compound	space group	system	method	result
AlC2	P6/mmm	on the lattice of AlB2	SOGGA	minimum optical phonon frequency ω_min at the Γ point (imaginary modes negative) -1052 cm-1
Sc₂OSeF₂	#166	-	DFT-PBEsol	minimum optical phonon frequency ω_min at the Γ point (imaginary modes negative) 83.50 cm-1; average electronic part of the relative permittivity 6.645; static refractive index n(0) averaged over directions 2.578